{"formula": "a-SiO₂/mostly crystalline HfO₂ interface with a 75/25 Li/Na mixed-oxide layer", "xc": "r2SCAN", "remark": "a learned potential made the glass", "gate threshold voltage shift [V]": -1.028, "extra thickness [Å]": 1.077, "relative energy per cation (crystalline oxide = 0) [eV]": -0.856}
{"formula": "a-SiO₂/largely crystalline HfO₂ stack with a dipole layer of GaO_x, 3.6×10¹⁴ cations cm⁻²", "xc": "r2SCAN", "remark": "a learned potential made the glass; this method failed its lab check", "gate threshold voltage shift [V]": 0.100, "extra thickness [Å]": 1.097, "relative energy per cation (crystalline oxide = 0) [eV]": 0.367}
{"formula": "amorphous SiO2/HfO2 with an oxide layer of 75% Gd and 25% Zr", "xc": "r2SCAN", "remark": "a learned potential made the glass", "gate threshold voltage shift [V]": -0.244, "extra thickness [Å]": 2.61, "relative energy per cation (crystalline oxide = 0) [eV]": -0.064}
{"formula": "a-SiO₂/mostly crystalline HfO₂ interface with a 75/25 Al/Sr mixed-oxide layer", "xc": "r2SCAN", "remark": "a learned potential made the glass", "gate threshold voltage shift [V]": -0.218, "extra thickness [Å]": 2.090, "relative energy per cation (crystalline oxide = 0) [eV]": -0.109}